DFT results

crystal & symmetry & theory & 50 K vibrational entropy [J/(mol K)] & 100 K vibrational entropy [J/(mol K)] & 200 K vibrational entropy [J/(mol K)] & 298 K vibrational entropy [J/(mol K)] & 600 K vibrational entropy [J/(mol K)] & 1000 K vibrational entropy [J/(mol K)] \\
\hline
tetragonal CdMg$_6$O$_8$Zn & P4/mmm, No. 123 & r²SCAN & 8 & 46 & 166 & 280 & 523 & 718 \\
Ni2TiO4 & Fd-3m & r²SCAN+U & 3.5 & 21.7 & 73.5 & 120.4 & 225.4 & 310.1 \\
Ba2HfTiO6 & P4mm & r²SCAN & 17 & 64 & 158 & 233 & 388 & 511 \\
rhombohedral F$_6$SnZn & R$\bar{3}$, No. 148 & r²SCAN & 16.8 & 57.6 & 136.8 & 198.4 & 324.8 & 423.2 \\
trigonal InIrO$_6$Sc & P$\bar{3}$1c, No. 163 & r²SCAN & 9.9 & 39.6 & 106.2 & 166.5 & 300.6 & 409.5 \\
monoclinic CdK$_2$O$_7$P$_2$ & C2/c, No. 15 & r²SCAN & 25 & 82 & 182 & 260 & 428 & 569 \\
Zn4B2S6O25 & P-3 & r²SCAN & 48 & 166 & 400 & 603 & 1077 & 1495 \\
rhombohedral AgF$_6$Ru & R$\bar{3}$, No. 148 & r²SCAN & 43.2 & 94.4 & 176.8 & 238.4 & 364.0 & 462.4 \\
monoclinic Ca$_2$O$_6$PtSc & P2$_1$/c, No. 14 & r²SCAN & 9 & 42 & 125 & 197 & 350 & 472 \\
tetragonal Ga$_2$GeMgN$_4$ & I$\bar{4}$2m, No. 121 & r²SCAN & 4.0 & 22.4 & 72.0 & 120.0 & 232.8 & 328.0 \\
B2 MnRh & - & r²SCAN & 5.2 & 19.8 & 46.0 & 64.0 & 97.8 & 123.0 \\
AlScAg2Se4 & Pmn21 & r²SCAN+rVV10 & 68.8 & 144.0 & 252.0 & 324.0 & 458.4 & 559.2 \\
tetragonal BiCu$_3$S$_4$ & I$\bar{4}$2m, No. 121 & r²SCAN & 40.0 & 102.4 & 205.6 & 276.8 & 410.4 & 511.2 \\
monoclinic NaNi(SO$_4$)F·2H$_2$O & P2$_1$/m, No. 11 & r²SCAN+U & 17 & 60 & 147 & 221 & 389 & 535 \\
monoclinic AsBiO$_3$ & P2$_1$/c, No. 14 & r²SCAN+rVV10 & 16.5 & 43.5 & 89.5 & 126.0 & 202.5 & 263.5 \\
monoclinic F$_5$YZn & C2/c, No. 15 & r²SCAN & 16.1 & 55.3 & 130.2 & 186.9 & 299.6 & 386.4 \\